Computed values

Calculations on Y4GaSbTe2 [P2/m] with r2SCAN+rVV10 yield an energy above hull of 27 meV/atom, a cohesive energy of 4.87 eV/atom, a states at Fermi level of 0.25 per eV per atom, an unenhanced Sommerfeld coefficient of 4.80 mJ/(mol K²), a density of 5.83 g/cm³ and a formation energy with spin-orbit coupling of -1.345 eV/atom.
With DFT (r2SCAN), we obtain for hexagonal Hf3Zr3NiSn2 [P-62m, No. 189] an energy above hull of 0.0 meV/atom, a cohesive energy of 5.74 eV/atom, a states at Fermi level of 0.75 per eV per atom, an unenhanced Sommerfeld coefficient of 15.84 mJ/(mol K²), a density of 9.66 g/cm³ and a formation energy with spin-orbit coupling of -0.488 eV/atom.